At the CCSD(T) embedded in RPA+ level, the neutral O vacancy (VO) (on the site with bonds of Ga 1.87, Ga 2.01, Ga 2.08, Ga 2.08 Å) in β-Ga2O3 (charge state 0) (remark: this method missed its lab check) shows an E_f relative to half a free O2 molecule of 5.56 eV.
According to RPA+ on HSE06's orbitals, the neutral O vacancy (VO) in rock-salt BaO (charge state 0) (remark: HSE06's own value at that k-point differs by 0.33 eV from that with the cell's usual sampling, so the defect's levels disperse or its state differs; this method missed its lab check) has an E_f relative to half a free O2 molecule of 6.52 eV.
According to HSE, a native O interstitial (O_i) in amorphous Zr–O (33.3 at.% Zr and 66.7 at.% O) (mean over sites, Fermi level at the valence band's top, against O2 molecules) (remark: this method failed its lab check; a learned potential made the glass) has a formation energy of the defect with charge +1 of -0.58 eV, a formation energy of the defect with charge 0 of 0.70 eV, a formation energy of the defect with charge -1 of 3.11 eV and a formation energy of the defect with charge -2 of 4.54 eV.
At the r²SCAN level, a Na interstitial defect (Na_i) in amorphous Si–N–O (36.4 at.% Si, 18.2 at.% N and 45.5 at.% O) (mean over sites, Fermi level at the valence band's top, against bcc Na) (remark: the same calculation in HSE06 failed its lab check in oxides; a learned potential made the glass) shows a formation energy of the defect with charge +1 of -3.53 eV and a formation energy of the defect with charge 0 of -0.18 eV.
According to r²SCAN, a Se substitutional on N (SeN) in amorphous Si–N–O (40 at.% Si, 40 at.% N and 20 at.% O) (mean over sites, Fermi level at the valence band's top, against trigonal Se and N2 molecules) (remark: the same calculation in HSE06 failed its lab check in oxides; a learned potential made the glass; a lower structure may be missing) has a formation energy of the defect with charge +2 of 3.01 eV, a formation energy of the defect with charge +1 of 2.60 eV, a formation energy of the defect with charge 0 of 4.90 eV and a formation energy of the defect with charge -1 of 6.70 eV.
At the r²SCAN level, a Fe substitutional on Si (FeSi) in amorphous Na–Si–O (22.2 at.% Na, 22.2 at.% Si and 55.6 at.% O) (mean over sites, Fermi level at the valence band's top, against bcc Fe and Si) (remark: the same calculation in HSE06 failed its lab check; a learned potential made the glass) shows a formation energy of the defect with charge +1 of 5.39 eV, a formation energy of the defect with charge 0 of 5.54 eV, a formation energy of the defect with charge -1 of 7.04 eV and a formation energy of the defect with charge -2 of 10.87 eV.
According to r²SCAN, a F substitutional on N (FN) in amorphous silicon-nitrogen (42.9 at.% Si and 57.1 at.% N) (mean over sites, Fermi level at the valence band's top, against F2 molecules and N2 molecules) (remark: the same calculation in HSE06 failed its lab check in oxides; a learned potential made the glass; a lower structure may be missing) has a formation energy of the defect with charge +2 of -1.54 eV, a formation energy of the defect with charge +1 of -0.59 eV, a formation energy of the defect with charge 0 of -0.61 eV and a formation energy of the defect with charge -1 of 1.60 eV.